Simulation summary

r2SCAN predicts that the (110) surface of Sr2Ni9Sn (space group Cmmm) has a surface energy of 1.4 J/m².

r2SCAN gives OsAl31(111) (space group Pm-3m) a surface energy of 1.0 J/m².

PBEsol predicts that Nb14S5(101) (space group Pnma) has a surface energy of 1.9 J/m².

r2SCAN gives MgTi5Cr6Ge6(131) (space group Amm2) a surface energy of 1.8 J/m².